Computed values

According to r²SCAN, As in place of Ge or Si at the interface of Si0.5Ge0.5 on Si(110) (1.19×10¹⁴ per cm²) (remark: the alloy is an ordered stand-in) has an E$_{seg}$ (from bulk Si) of 0.01 eV, an energy of segregation to the interface from within Si$_{0.5}$Ge$_{0.5}$ of -0.02 eV and a partition energy in Si$_{0.5}$Ge$_{0.5}$ relative to Si of 0.02 eV.

According to r²SCAN, interstitial Br at the Si$_{0.75}$Ge$_{0.25}$/Si(001) interface (0.84×10¹⁴ per cm²) (remark: the alloy is an ordered stand-in) has an E$_{seg}$ (from bulk Si) of -0.04 eV and an energy of segregation to the interface from within Si$_{0.75}$Ge$_{0.25}$ of 0.03 eV.

At the r²SCAN level, Si→In substitution at the NiSi(100)/Si(111) junction interface (0.65×10¹⁴ per cm²) (remark: the contact is strongly strained; the reference site may not be converged; an idealized interface; this method failed its lab check) shows an E$_{seg}$ (from bulk Si) of -1.16 eV and an energy of segregation to the interface from within NiSi of -0.78 eV.

According to r²SCAN, CoSi$_{2}$/Si(001) contact with a half-occupied Co interface layer and As dopant atoms on interfacial Si sites (1.69×10¹⁴ per cm²) (remark: a nearly equal site gives another shift; the contact is strongly strained; the reference site may not be converged; an idealized interface; this method failed its lab check) has an E$_{seg}$ (from bulk Si) of -0.71 eV, an energy of segregation to the interface from within CoSi$_{2}$ of -0.96 eV and a partition energy in CoSi$_{2}$ relative to Si of 0.26 eV.

At the r²SCAN level, Si(001)/PtSi(001) heterointerface with Sb atoms occupying Si sites (0.84×10¹⁴ per cm²) (remark: the reference site may not be converged; an idealized interface; this method failed its lab check) shows an E$_{seg}$ (from bulk Si) of -1.09 eV, an energy of segregation to the interface from within PtSi of -1.74 eV and a partition energy in PtSi relative to Si of 0.65 eV.

At the r²SCAN level, Ge substituting for In at the TiN(001)/InP(001) interface (0.72×10¹⁴ per cm²) (remark: a nearly equal site gives another shift; an idealized interface; this method failed its lab check on Si and Ge) shows an energy of segregation to the interface from within InP of -0.37 eV.

At the r²SCAN level, Si→Al substitution at the ZrSi$_{2}$(010)/Si(001) junction interface (1.69×10¹⁴ per cm²) (remark: the contact is strongly strained; an idealized interface; this method failed its lab check) shows an E$_{seg}$ (from bulk Si) of -1.24 eV, an energy of segregation to the interface from within ZrSi$_{2}$ of 0.01 eV and a partition energy in ZrSi$_{2}$ relative to Si of -1.25 eV.

At the r²SCAN level, Te in place of Ge or Si at the interface of NiSi0.5Ge0.5(10-1) on Si0.5Ge0.5(111) (1.88×10¹⁴ per cm²) (remark: an idealized interface; this method failed its lab check) shows an energy of segregation to the interface from within Si$_{0.5}$Ge$_{0.5}$ of -2.29 eV, an energy of segregation to the interface from within NiSi$_{0.5}$Ge$_{0.5}$ of -1.46 eV, a site-energy difference ΔE (NiSi$_{0.5}$Ge$_{0.5}$ interior − Si$_{0.5}$Ge$_{0.5}$ interior) of -0.84 eV and an electron barrier change due to interface doping, Φ$_{Bn}$(doped) − Φ$_{Bn}$(clean) of -0.07 eV.